First-principles data

| formula | symmetry | theory | result |
|---|---|---|---|
| ZnGeN2 | Pmc21 | r2SCAN meta-GGA | conventional cell volume 90.56 Å³; number of atoms in the cell 8 |
| Sr$_2$BaGe$_3$O$_9$ | P-1 | r2SCAN meta-GGA | conventional cell volume (30 atoms) 464.7 Å³ |
| platinum silicide | P4/nmm | optB88-vdW | conventional cell volume 60.93 Å³; number of formula units Z 2; volume per atom 15.23 Å³ |
| InAg$_2$Y$_3$ | P4/mmm | HSEsol | conventional cell volume (Z = 1) 145.1 Å³ |
| ordered Si$_{0.1}$Ge$_{0.9}$ | Imm2 | DFT (PBE) | conventional cell volume 468.8 Å³; number of atoms in the cell 20 |
| La3BiO3 | C2/m | DFT (PBEsol) | conventional cell volume 610.7 Å³; number of formula units Z 4 |
| ScLa$_3$Sb$_2$ | Immm | r2SCAN+rVV10 | conventional cell volume 369.8 Å³; number of formula units Z 2 |
| TlWCl$_6$ | F-43m | r2SCAN meta-GGA | conventional cell volume (Z = 4) 940.7 Å³; volume per atom 29.40 Å³ |
| Zn$_2$Cd$_3$Se$_5$ | Imm2 | SevenNet-0+D3(BJ) (machine-learned potential) | conventional cell volume 523.4 Å³; number of formula units Z 2 |
| zirconium dibromide | P6$_3$/mmc | r2SCAN+D4 | conventional cell volume 152.3 Å³; number of formula units Z 2 |
| tantalum oxytriiodide | C2/m | rVV10 | conventional cell volume (Z = 4) 627.4 Å³ |
| Ag$_2$Ba$_2$Te$_3$ | C2/m | r2SCAN meta-GGA | conventional cell volume 487.9 Å³; number of atoms in the cell 14 |
| lanthanum arsenate | I4$_1$/amd | r2SCAN+rVV10 | conventional cell volume (24 atoms) 356.1 Å³ |
| ordered SnTe$_{0.5}$Se$_{0.5}$ | P-6m2 | SevenNet-l3i5 (machine-learned potential) | conventional cell volume 121.9 Å³; number of atoms in the cell 4; volume per atom 30.47 Å³ |
| YLaO$_2$BrI | Imm2 | r2SCAN+D3(BJ) | conventional cell volume (Z = 4) 556.6 Å³ |
| thallium(I) sulfide | R3 | RPBE | conventional cell volume (hexagonal axes) 3884 Å³; number of atoms in the cell 81 |